DFT results

- brannerite-type magnesium metavanadate (C2/m), Mg vacancy: r²SCAN with HSE06 band edges transition level below conduction band (+3/+2) 3.29 eV, transition level above valence band (+2/+1) 1.58 eV, transition level below conduction band (+2/+1) 2.57 eV
- orthorhombic magnesium tin nitride, Sn antisite on the Mg site: r²SCAN with HSE06 band edges (remark: further charges may be stable) transition level below conduction band (+2/+1) 0.12 eV, transition level above valence band (+1/0) 2.24 eV, transition level below conduction band (+1/0) 0.03 eV
- ZnWN₂ (P6₃/mmc), W antisite on the Zn site: r²SCAN with HSE06 band edges (remark: further charges may be stable) transition level below conduction band (+2/+1) 0.94 eV
- BaV8O21 (P-1), Gd on Ba's site: r²SCAN with HSE06 band edges (remark: further charges may be stable; 4f levels left out) transition level below conduction band (+1/0) 0.05 eV